Calculated properties

At the DFT-r2SCAN level, tetragonal CaCoSb2 (P4/nmm) (under 6 GPa pressure) shows a net magnetic moment of 0.21 μB per atom.
At the r²SCAN+U level, monoclinic MgMn2O4 (Cc) shows a net magnetic moment of 0.00 μB per atom. When MgMn2O4 (phase not stated) is measured, the saturation moment per atom is 0.029 μB (4.2 K, approximate).